Computed values

| formula | symmetry | method | remark | result |
|---|---|---|---|---|
| tetragonal SnS2 (tin disulfide) | I-42d, tetragonal | PBE | doubtful: it relaxed to a cell whose proportions differ from the given one's by over 8% | conventional cell volume 370.3 Å³; number of atoms in the cell 12 |
| tetragonal Ba4O10Po3 | I4/mmm, tetragonal | r2SCAN | - | unit cell volume (Z = 2) 607.6 Å³ |
| Pd5InSb | P4/mmm | PET-OMat-S (machine-learned potential) | - | volume of the unit cell 124.4 Å³; number of atoms in the cell 7 |
| TiZrO4 | Cmmm | MACE-MPA-0 (machine-learned potential) | - | unit cell volume 143.8 Å³; number of formula units Z 2; volume per atom 11.98 Å³ |